{"compound": "Sr8Mn3RuO16", "space_group": "I4/mmm", "method": "r2SCAN+U", "logarithmic volume derivative of the magnetic moment": 0.40, "bulk modulus [GPa]": 133}
{"compound": "HfZr2TiN4", "space_group": "P-6m2", "system": "(11-20) facet, 6.2 Å film", "method": "EV93", "work function [eV]": 3.31}